Computed values

Formula  Symmetry  Theory  Result
Pd3ScO6  Cmmm  r²SCAN  electrons per atom (filled shells, Pd 4d) 8.2; band centre from the Fermi level (filled shells, Pd 4d) -3.94 eV; electrons per atom (filled shells, Sc 3d) 1.1; band centre from the Fermi level (filled shells, Sc 3d) -4.82 eV; electrons per atom (filled shells, O 2p) 4.9; band centre from the Fermi level (filled shells, O 2p) -4.92 eV
antifluorite K2O  -  r²SCAN  electrons per atom (filled shells, K 3p) 6.0; band centre from the valence band top (filled shells, K 3p) -13.38 eV; electrons per atom (filled shells, O 2p) 5.4; band centre from the valence band top (filled shells, O 2p) -0.29 eV